DFT results

Formula & Space group & Theory & Unit-cell volume [Å³] & Number of formula units Z \\
\hline
Cs₂CuO₂ & Ibam & r²SCAN & 449.8 & 4 \\